Calculated properties

[PBEsol+DMFT] tetragonal ZrTiAs in I4/mmm, no. 139, at 5 GPa: electronic heat capacity coefficient = 4.170 mJ/(mol K²)
[PBEsol+DMFT] RbVBr6 in C2/m, on the lattice of RbVCl6: electronic heat capacity coefficient = 2.504 mJ/(mol K²)
[PBEsol+DMFT] trigonal Ti₂CoNi₂Si₄ in P3m1, no. 156, (112̄0) facet, 5.8 Å film: electronic heat capacity coefficient = 10.008 mJ/(mol K²)
[PBEsol+DMFT] hexagonal NiZn₂In in P6₃/mmc, no. 194, on the lattice of NiZn2Al: electronic heat capacity coefficient = 2.308 mJ/(mol K²)
[PBEsol+DMFT] tetragonal ScNb₂Si in P4/mmm, no. 123: electronic heat capacity coefficient = 8.500 mJ/(mol K²)
[PBEsol+DMFT] trigonal RuIr₆Ag₃ in P3m1, no. 156: electronic heat capacity coefficient = 20.49 mJ/(mol K²)
[PBEsol+DMFT] Sc3RhAl3Si2 in P-62m: electronic heat capacity coefficient = 6.588 mJ/(mol K²)
[PBEsol+DMFT] tetragonal BaNiAuP in P4/nmm, no. 129, (101) facet, 7.3 Å film: electronic heat capacity coefficient = 5.848 mJ/(mol K²)
[PBEsol+DMFT] orthorhombic MgScTiCSn in Pmmm, no. 47, +0.75% uniaxial strain along [010]: electronic heat capacity coefficient = 9.130 mJ/(mol K²)
[PBEsol+DMFT] TaRuGe in P-6m2, (11-20) surface, 4.3 Å film: electronic heat capacity coefficient = 7.839 mJ/(mol K²)
[PBEsol+DMFT] tetragonal CaCo₂Si₂ in I4/mmm, no. 139, -1.2% biaxial strain in the (001) plane: electronic heat capacity coefficient = 5.140 mJ/(mol K²)
[PBEsol+DMFT] hexagonal RhNi₃ in P6₃/mmc, no. 194, (101̄0) facet, 8.8 Å film: electronic heat capacity coefficient = 51.80 mJ/(mol K²)
[PBEsol+DMFT] trigonal Ni₂Sn₃ in P3̄m1, no. 164: electronic heat capacity coefficient = 6.620 mJ/(mol K²)
[PBEsol+DMFT] tetragonal La₄CoTe₂ in I4/mmm, no. 139: electronic heat capacity coefficient = 12.166 mJ/(mol K²)
[PBEsol+DMFT] tetragonal Fe₄CoGa₅ in P4/mmm, no. 123: electronic heat capacity coefficient = 53.98 mJ/(mol K²)
[PBEsol+DMFT] orthorhombic CoPt₃Ni₂Ta₃ in Imm2, no. 44: electronic heat capacity coefficient = 39.924 mJ/(mol K²)